DFT results

crystal & symmetry & functional & remark & total moment μ_tot [μB per formula unit] \\
\hline
CrAl₃ & P6₃/mmc, #194 & HSE06 & another spin order may be lower & 3.08 \\
Cs₆KPt & C2/c, #15 & r²SCAN & - & 0.00 \\
PaPtGa & Pnma, #62 & r²SCAN & the magnetic order is undecided & 0.00 \\
Eu2Mn5Al12 & R-3m & r²SCAN & - & 21.78 \\
WMoCo₆ & P-6m2, #187 & vdW-DF2 & other calculations of this phase find no net moment & 1.86 \\
PrPd2As2 & I4/mmm & PBEsol & 4f moments left out & 0.00 \\
Li₄Fe₃Sn₂V₃O₁₆ & P1, #1 & r2SCAN+U & - & 0.00 \\
Ta₆InGa & Pm-3, #200 & r²SCAN & - & 0.00 \\
V₂WPt₈ & C2/m, #12 & r²SCAN & - & 0.00 \\
TiCr₃N₄ & Pm-3m, #221 & HSE06 & not the ground state & 8.39 \\
BeCN₂ & Cm, #8 & r2SCAN+rVV10 & - & 0.00 \\
Li2Mn3O7 & P-1 & r2SCAN+U & the magnetic order is undecided & 9.0 \\